Compound & Symmetry & Theory & Result \\
\hline
HfZrS & P3m1 & r2SCAN & mean Bader charge (Hf) 0.65 e; mean Bader charge (Zr) 0.88 e; mean Bader charge (S) -1.52 e \\
LiBaPuTe$_3$ & Cmcm & r2SCAN+rVV10 & largest spin moment within a sphere 4.96 μB \\